{"formula": "zirconium carbide (Zr3C2)", "sg": "P6_3/mmc", "xc": "PET-MAD-S 1.6 (machine-learned potential)", "conventional cell volume (10 atoms) [Å³]": 160.4, "volume per atom [Å³]": 16.04}
{"formula": "palladium copper germanide (Pd2CuGe)", "sg": "Cmcm", "xc": "r2SCAN meta-GGA", "conventional cell volume (Z = 4) [Å³]": 225.1}
{"formula": "HfGe4SiN8", "sg": "R3m", "xc": "SCAN+rVV10", "conventional cell volume (hexagonal axes, 42 atoms) [Å³]": 428.7}
{"formula": "barium tellurate (BaTeO4)", "sg": "I4_1/a", "xc": "r2SCAN meta-GGA", "conventional cell volume (Z = 4) [Å³]": 409.0, "volume per atom [Å³]": 17.04}
{"formula": "strontium magnesium phosphide (SrMg5P4)", "sg": "P-3m1", "xc": "MACE-MPA-0 (machine-learned potential)", "conventional cell volume [Å³]": 213.3, "number of formula units Z": 1}
{"formula": "Rb2Au5In3 intermetallic", "sg": "Ibam", "xc": "r2SCAN meta-GGA", "conventional cell volume [Å³]": 1047, "number of formula units Z": 4, "volume per atom [Å³]": 26.17}
{"formula": "LaCdIn2Al4 intermetallic", "sg": "P4/mmm", "xc": "mBEEF", "conventional cell volume (8 atoms) [Å³]": 184.3}
{"formula": "PdAgZn3 intermetallic", "sg": "P2_1/m", "xc": "r2SCAN meta-GGA", "conventional cell volume (Z = 2) [Å³]": 145.2, "volume per atom [Å³]": 14.52}
{"formula": "tantalum niobium nickel silicide (TaNb3Ni2Si4)", "sg": "Cm", "xc": "PET-OMat-S (machine-learned potential)", "conventional cell volume [Å³]": 287.6, "number of atoms in the cell": 20}
{"formula": "titanium orthosilicate (TiSiO4)", "sg": "C2", "xc": "CHGNet 0.3.0 (machine-learned potential)", "conventional cell volume (Z = 4) [Å³]": 499.8}
{"formula": "Ba6Ge25 clathrate", "xc": "DFT (PBEsol)", "conventional cell volume [Å³]": 3045, "number of atoms in the cell": 124}
{"formula": "KSeO2F", "sg": "P21/m", "xc": "r2SCAN+rVV10", "conventional cell volume [Å³]": 176.1, "number of formula units Z": 2, "volume per atom [Å³]": 17.61}
{"formula": "ZrNi4Zn", "sg": "F-43m", "xc": "r2SCAN+rVV10", "conventional cell volume [Å³]": 299.3, "number of formula units Z": 4}
{"formula": "C20H12Cl2N4O4", "sg": "Cc", "xc": "r2SCAN+D3(BJ)", "conventional cell volume [Å³]": 1746, "number of formula units Z": 4}
{"formula": "bismuthyl nitrate (BiO(NO3))", "sg": "Aem2", "xc": "r2SCAN+rVV10", "conventional cell volume (24 atoms) [Å³]": 313.2}
{"formula": "Co7Cu intermetallic", "sg": "Fm-3m", "xc": "MACE-MPA-0 (machine-learned potential)", "conventional cell volume (32 atoms) [Å³]": 353.4}